| formula | space group | theory | remark | result |
|---|---|---|---|---|
| BaSrHfSnO6 | Pmmm, orthorhombic | DFT-PBE | - | unit-cell volume 143.8 Å³; number of atoms in the cell 10 |
| BeHg3SeTe3 | R3m, rhombohedral | DFT-PBEsol | - | unit-cell volume (hexagonal axes, 24 atoms) 716.8 Å³ |
| CsSnO6I | P312 | DFT-PBEsol | - | unit-cell volume 165.0 Å³; number of atoms in the cell 9 |
| Sr2SiSe4 | P21, monoclinic | HSEsol | - | unit-cell volume 382.9 Å³; number of formula units Z 2; volume per atom 27.35 Å³ |
| Ga4In | C2/m, monoclinic | OFR2 | - | unit-cell volume 203.6 Å³; number of formula units Z 2 |
| Ta7Mo5 | Cmmm, orthorhombic | DFT (r2SCAN) | - | unit-cell volume (Z = 2) 405.8 Å³; volume per atom 16.91 Å³ |
| RhNiIn2 | Fm-3m, cubic | mBEEF | - | unit-cell volume 253.1 Å³; number of formula units Z 4; volume per atom 15.82 Å³ |
| TaMo5N6 | P3m1, trigonal | DFT-PBE | - | unit-cell volume 146.0 Å³; number of atoms in the cell 12 |
| MgCrAlO4 | Imma | PET-OMat-S (machine-learned potential) | doubtful: it relaxed to a cell whose proportions differ from the given one's by over 8% | unit-cell volume 288.3 Å³; number of atoms in the cell 28 |
| Y3InTe6 | Cmc21 | r2SCAN+rVV10 | - | unit-cell volume 1318 Å³; number of formula units Z 4; volume per atom 32.96 Å³ |
| BaNb4O6 | P4/mmm, tetragonal | SevenNet-l3i5 (machine-learned potential) | - | unit-cell volume 150.0 Å³; number of atoms in the cell 11 |
| ZrTiO4 | Pmc21 | RPBE | - | unit-cell volume (12 atoms) 231.0 Å³ |
| Sr4GaSi3 | Amm2, orthorhombic | DFT (r2SCAN) | - | unit-cell volume 457.1 Å³; number of atoms in the cell 16 |
| KTaN2 | I-42d, tetragonal | r2SCAN+rVV10 | - | unit-cell volume 288.8 Å³; number of atoms in the cell 16 |
| δ-AuSn | P63/mmc | PET-OMat-S (machine-learned potential) | - | unit-cell volume (4 atoms) 95.45 Å³ |
| Y2Pt2Ga | C2/c | DFT (r2SCAN) | - | unit-cell volume (Z = 4) 410.8 Å³ |
| Zn2GaIn3O8 | Cm, monoclinic | DFT (LDA) | - | unit-cell volume (28 atoms) 339.1 Å³ |
| KBa3POTe | I4mm | DFT (r2SCAN) | - | unit-cell volume (14 atoms) 484.8 Å³; volume per atom 34.63 Å³ |
| BaAuAs2 | Cmcm, orthorhombic | hybrid DFT (HSE06) | - | unit-cell volume (16 atoms) 398.5 Å³ |
| TaVSn2 | I4mm, tetragonal | vdW-DF3-opt1 | - | unit-cell volume 163.4 Å³; number of formula units Z 2 |
| YCo2Si2 | I4/mmm, tetragonal | WC | - | unit-cell volume (10 atoms) 143.2 Å³ |
| SnGeSi | Imm2, orthorhombic | DFT (r2SCAN) | - | unit-cell volume (Z = 2) 128.3 Å³ |
| ZnInSnS4 | Imma, orthorhombic | DFT (r2SCAN) | - | unit-cell volume 618.0 Å³; number of formula units Z 4 |
| Sr2LaAg | P4mm, tetragonal | DFT (r2SCAN) | - | unit-cell volume (Z = 1) 158.8 Å³ |
| C14H16N8O4Pt | P-1, triclinic | r2SCAN+rVV10 | - | unit-cell volume (Z = 1) 427.0 Å³ |
| HfSTe | P63mc, hexagonal | DFT (LDA) | - | unit-cell volume 143.6 Å³; number of formula units Z 2 |
| AuAg4Al | Cmmm, orthorhombic | MACE-MPA-0 (machine-learned potential) | - | unit-cell volume 209.2 Å³; number of atoms in the cell 12 |
| ordered Sn0.625Si0.375 | P-43m, cubic | PET-MAD-S 1.6 (machine-learned potential) | - | unit-cell volume 234.1 Å³; number of atoms in the cell 8; volume per atom 29.27 Å³ |
| HfTa3Nb2Ru6 | P4mm, tetragonal | SevenNet-l3i5 (machine-learned potential) | - | unit-cell volume 198.7 Å³; number of atoms in the cell 12; volume per atom 16.55 Å³ |
| MgZrIrMn | F-43m | HISS | - | unit-cell volume 274.2 Å³; number of atoms in the cell 16 |
| NbTi3O8 | P2/m, monoclinic | DFT-PBE | - | unit-cell volume (12 atoms) 132.3 Å³; volume per atom 11.02 Å³ |
| MgSn5As4 | P-42m, tetragonal | PET-OMAD-S (machine-learned potential) | - | unit-cell volume 293.9 Å³; number of atoms in the cell 10 |